DFT results

[r2SCAN meta-GGA] Ba4Pd3Ag (Pmm2): unit cell volume (Z = 1) = 255.8 Å³
[GGA-PBEsol] Cd5Se3Te2 (R3m): unit cell volume (hexagonal axes) = 913.8 Å³, number of formula units Z = 3
[GGA-PBEsol] MgC2 (C2/m): unit cell volume (Z = 4) = 142.2 Å³, volume per atom = 11.85 Å³
[r2SCAN+D3(BJ)] Ag2In2Te3Se (C2): unit cell volume = 510.7 Å³, number of formula units Z = 2
[PET-OMat-S (machine-learned potential)] InSn2Te3 (C2/m): unit cell volume (12 atoms) = 387.2 Å³, volume per atom = 32.27 Å³
[GGA-PBE] Si5GeN8 (Pm): unit cell volume (14 atoms) = 153.5 Å³
[r2SCAN+rVV10] TaWCr2 (Fm-3m): unit cell volume (16 atoms) = 223.9 Å³
[HSE06 hybrid DFT] Ca2ZnAsN (Fmmm): unit cell volume = 736.0 Å³, number of atoms in the cell = 40